TaGa2SbO8 [No. 65]
functional: DFT-r2SCAN
energy above hull: 43 meV/atom
cohesive energy: 5.44 eV/atom
density: 7.29 g/cm³
formation energy with spin-orbit coupling: -2.195 eV/atom

lanthanum nickel copper antimonide (La2NiCu3Sb4) [No. 115]
functional: DFT-r2SCAN
plasma frequency: 4.39 eV
rms Fermi velocity: 8.51 ×10⁵ m/s
resistivity times mean free path: 24.0 ×10⁻¹⁶ Ω m²
lowest plasma frequency: 1.77 eV
highest plasma frequency: 5.23 eV
resistivity times mean free path along best axis: 17.7 ×10⁻¹⁶ Ω m²

HfZr5Rh6 intermetallic [No. 12]
functional: DFT-r2SCAN
resistivity times mean free path along worst axis: 39.1 ×10⁻¹⁶ Ω m²

silver aluminum oxide [No. 122]
functional: DFT-HSE06
computed smallest direct gap: 2.644 eV

lithium magnesium mercury nitride (Li2MgHgN2) [No. 160]
functional: LMBJ
computed band gap: 0.37 eV

calcium titanium nitride (Ca4TiN4) [No. 2]
functional: DFT-r2SCAN
electron mass (at 30° from the normal to the bc plane): 0.45 m_e
electron mass (at 29° from the normal to the ac plane): 0.59 m_e
electron mass (at 37° from c): 0.86 m_e

cobalt rhodium selenide (CoRh2Se6) [No. 12]
functional: DFT-r2SCAN
elastic constant (C46): -11.2 GPa

SrMgPdCu intermetallic [No. 160]
functional: DFT-r2SCAN
volume: 23.2 Å³/atom